Computed values

We ran r2SCAN + SOC on holes in BiP5 (P21/m) (remark: The undoped crystal's own electrons and holes change the coefficient by 10 μV/K or more up to 10²⁰ per cm³ at 300 K, up to 10²⁰ at 600 K and up to 10²⁰ at 900 K, and the second set's often at heavier doping and lower temperature too. Those values, of which some even have their sign reversed, hang on the overlap, and on giving electrons and holes the same relaxation time. r2SCAN can close a real gap. HSE06 gives these bands no gap) and found that its highest power factor over relaxation time (300 K) is 3.2 ×10¹⁰ W/(m K² s), its highest power factor over relaxation time (600 K) is 8.8 ×10¹⁰ W/(m K² s) and its highest power factor over relaxation time (900 K) is 15 ×10¹⁰ W/(m K² s).
We ran r2SCAN + SOC on conduction-band electrons in Cd4MgSe5 (I-4) and found that its highest power factor over relaxation time (300 K) is 1.4 ×10¹⁰ W/(m K² s), its highest power factor over relaxation time (600 K) is 4.0 ×10¹⁰ W/(m K² s) and its highest power factor over relaxation time (900 K) is 7.1 ×10¹⁰ W/(m K² s).
When CuMnLi14O9 (P3) is calculated with PBEsol, the net moment is 0.2 μB per atom.
When NiLa4Si3 (Pmm2) is calculated with r2SCAN, the electrons per atom (filled shells, Si 3p) is 2.8 and the band centre from the Fermi level (filled shells, Si 3p) is -2.57 eV.
We ran PET-MAD-S 1.6 (machine-learned potential) on PbPt10Ge (Pmmm) and found that its volume is 16 Å³ per atom.
When NbSi2C3 (Imm2) is calculated with PBEsol, the bulk modulus is 206 GPa.
When ScK3Br6 (P21/c) is calculated with r2SCAN+rVV10, the nearest neighbours (Sc–Br) is 2.65 Å and the nearest neighbours (K–Br) is 3.15 Å.
When InSbSeS2 (P21/m) is calculated with r2SCAN+rVV10, the exfoliation energy is 28.8 meV/Å², the exfoliation energy is 121 meV/atom and the layer ionisation energy is 6.02 eV.
We ran r2SCAN on Al2Pb3F12 (P21/c) and found that its electrons per atom (filled shells, F 2p) is 5.7 and its band centre from the valence band top (filled shells, F 2p) is -2.72 eV.
When Nb2RhCu (P4/mmm) is calculated with r2SCAN, the volume is 15 Å³ per atom.
When the (011) face of CuYCaSe2S (Cmcm) (Cu-terminated, with Se beneath, from the bulk band edges) is calculated with r2SCAN, the surface electron affinity is 4.3 eV.
We ran r2SCAN on PuYSr2O6 (P21/c) and found that its electron density of states mass is 35 m_e, its effective density of conduction states at 300 K is 5.2e+21 per cm³, its distance to the next conduction band of its spin is 0.00 eV, its hole mass is 6.7 m_e, its hole density of states mass is 6.6 m_e and its effective density of valence states at 300 K is 4.3e+20 per cm³.
When Y3Pt8In (R3m) is calculated with r2SCAN, the resistivity times mean free path along worst axis is 20.1 ×10⁻¹⁶ Ω m².
We ran r2SCAN on Y2Pd6Sn (P-3m1) and found that its mean interband ε2 from 800 to 2500 nm is 31.
When Lu2NO (R-3m) is calculated with MACE-MPA-0 (machine-learned potential), the energy of formation is -2.5 eV per atom.
When Ga2In2Ba (I4/mmm) (P = 4 GPa) is calculated with PBEsol (remark: without LO-TO splitting), the top optical phonon is 242 cm⁻¹.